Compound, Space group, Theory, Harmonic heat capacity at 298 K by PBEsol [J/(mol K)], measured
GaSe, Pbca, "PBEsol, harmonic, at constant volume", 47.2, GaSe (phase not stated): heat capacity = 11.594 cal/(mol K) (298 K)
Mg3MnO4, "I4/mmm, no. 139", "PBEsol, harmonic, at constant volume", 157.6, -